Computed values

K₂LiGaAs₂ (Cmce) was studied in DFT-r2SCAN, where its bandgap (r2SCAN, SOC not included) equals 1.31 eV.